DFT results

La₂(CN₂)₃ (C2/c, no. 15)
functional: G₀W₀@r2SCAN (with r2SCAN's spin-orbit coupling added)
calculated lowest direct energy gap at the G0W0 level including spin–orbit interaction: 5.18 eV
calculated ΔEg (direct minus fundamental, SOC-corrected G0W0): 0.14 eV

Si₃BC₃P (R3m, no. 160)
functional: G₀W₀@r2SCAN
calculated lowest direct energy gap at the G0W0 level including spin–orbit interaction: 3.36 eV
calculated ΔEg (direct minus fundamental, SOC-corrected G0W0): 1.43 eV

4H-silicon carbide
functional: G₀W₀@r2SCAN
calculated lowest direct energy gap at the G0W0 level including spin–orbit interaction: 4.70 eV
calculated ΔEg (direct minus fundamental, SOC-corrected G0W0): 1.24 eV

wolframite-type scandium niobate
functional: G₀W₀@r2SCAN (with r2SCAN's spin-orbit coupling added)
calculated lowest direct energy gap at the G0W0 level including spin–orbit interaction: 5.59 eV
calculated ΔEg (direct minus fundamental, SOC-corrected G0W0): 0.02 eV

RaSiO3 (Pm-3m)
functional: G₀W₀@r2SCAN (with r2SCAN's spin-orbit coupling added)
calculated lowest direct energy gap at the G0W0 level including spin–orbit interaction: 2.19 eV
calculated ΔEg (direct minus fundamental, SOC-corrected G0W0): 0.00 eV